Calculations on Cr2 S1 Se1 (#156) with SevenNet-0 (machine-learned potential) yield a volume of the conventional unit cell of 88.82 Å³ and a number of formula units Z of 1.

With DFT (PBEsol), we obtain for Cu2InScO4 (P312) a volume of the conventional unit cell (Z = 3) of 320.4 Å³.

Calculations on Mo2 Nb1 Si8 W1 (#47) with DFT (PBEsol) yield a volume of the conventional unit cell of 162.9 Å³, a number of atoms in the cell of 12 and a volume per atom of 13.57 Å³.

Calculations on C6H8FNO2 (#76) with SevenNet-0+D3(BJ) (machine-learned potential) yield a volume of the conventional unit cell of 602.6 Å³ and a number of formula units Z of 4.